{"compound": "MnPd₃", "space_group": "P6₃/mmc, no. 194", "method": "revTPSS", "cell volume [Å³]": 115.7, "number of formula units Z": 2}
{"compound": "Zr₄GaGe₇", "space_group": "I4̄m2, no. 119", "method": "r²SCAN", "cell volume (Z = 2) [Å³]": 435.1}
{"compound": "AcInSe2", "space_group": "R-3m", "method": "PET-OMat-S (machine-learned potential)", "cell volume (hexagonal axes, 12 atoms) [Å³]": 414.7, "volume per atom [Å³]": 34.56}
{"compound": "CdIn₂Se₄", "space_group": "Ama2, no. 40", "method": "GGA-PBE", "cell volume [Å³]": 854.9, "number of formula units Z": 4, "volume per atom [Å³]": 30.53}
{"compound": "Hf₄Zr₂Ga₃N₃", "space_group": "C2/c, no. 15", "method": "r²SCAN", "cell volume [Å³]": 749.3, "number of atoms in the cell": 48, "volume per atom [Å³]": 15.61}
{"compound": "Ba₂MoN₂", "space_group": "P6₃/m, no. 176", "method": "r²SCAN", "cell volume [Å³]": 695.7, "number of formula units Z": 6}
{"compound": "HfO2", "space_group": "P-3m1", "method": "DFT-LDA", "cell volume [Å³]": 40.23, "number of atoms in the cell": 3}
{"compound": "Sn₂ZrS₃Te₃", "space_group": "P3m1, no. 156", "method": "optB86b-vdW", "cell volume (9 atoms) [Å³]": 243.2}
{"compound": "WZrSi₂", "space_group": "P2₁/m, no. 11", "method": "PET-OMat-S (machine-learned potential)", "cell volume [Å³]": 126.8, "number of atoms in the cell": 8}
{"compound": "Li₂YNpF₈", "space_group": "I4̄, no. 82", "method": "r²SCAN+U", "cell volume [Å³]": 304.6, "number of formula units Z": 2}
{"compound": "AgRuO₄", "space_group": "I4₁/a, no. 88", "method": "r²SCAN", "cell volume (24 atoms) [Å³]": 308.6, "volume per atom [Å³]": 12.86}
{"compound": "Li₃MnSbO₆", "space_group": "C2, no. 5", "method": "r²SCAN+U", "cell volume [Å³]": 218.7, "number of formula units Z": 2}